Simulation summary

Within r2SCAN+rVV10, ordered Ba0.5Sr0.25Ca0.25S in P2/m is found to have an average on-site IFC (Ba) of 84 N/m, an average on-site IFC (Sr) of 87 N/m, an average on-site IFC (Ca) of 64 N/m and an average on-site IFC (S) of 73 N/m. ZnV4C2Sb in P-6m2 was studied in r2SCAN, where its average volume of vanadium atoms by Bader partitioning equals 9.7 Å3, its average volume of zinc atoms by Bader partitioning equals 18.6 Å3, its average volume of carbon atoms by Bader partitioning equals 11.4 Å3 and its average volume of antimony atoms by Bader partitioning equals 22.0 Å3. The (100) face of Zr4CoPt intermetallic in I422 (13.0 Å thick film) was studied in HSE06 (remark: doubtful: it includes the strain energy of another functional's geometry), where its specific surface energy equals 1.86 J m⁻². Within r2SCAN, TlHSeO4 in P21/m is found to have an electric field gradient V_zz at Tl of -4.43 ×10²¹ V/m², a quadrupole asymmetry parameter for thallium of 0.42, an electric field gradient V_zz at H of 0.45 ×10²¹ V/m², a quadrupole asymmetry parameter for hydrogen of 0.97, a size of the H NMR quadrupolar coupling C_Q of 0.031 MHz and a highest H NQR frequency of 0.031 MHz.